Calculated properties

crystal  space group  method  result
PtTa2S4Se2  C2/m, monoclinic  r2SCAN+D3(BJ)  unit cell volume 363.8 Å³; number of formula units Z 2
Ta2W3C2N3  P3m1, trigonal  PET-OMAD-S (machine-learned potential)  unit cell volume (Z = 1) 104.2 Å³
Ba2Li6In  P-3m1, trigonal  DFT (PBEsol)  unit cell volume 249.2 Å³; number of atoms in the cell 9; volume per atom 27.69 Å³
HgCdIn6Ge6Sb2O28  P1, triclinic  DFT (r2SCAN)  volume of the conventional unit cell (44 atoms) 485.3 Å³; volume per atom 11.03 Å³
Mg2Cd2S3Se  Cmm2  GAM  unit cell volume (16 atoms) 414.6 Å³
tetragonal strontium titanate  I4/mcm, tetragonal  DFT (PBEsol)  unit-cell volume 236.6 Å³; number of formula units Z 4
LaRh2Al2  P4/nmm  DFT (r2SCAN)  unit cell volume (Z = 2) 188.6 Å³
DyCoSi  P4/nmm  MS0  unit-cell volume 102.8 Å³; number of formula units Z 2; volume per atom 17.14 Å³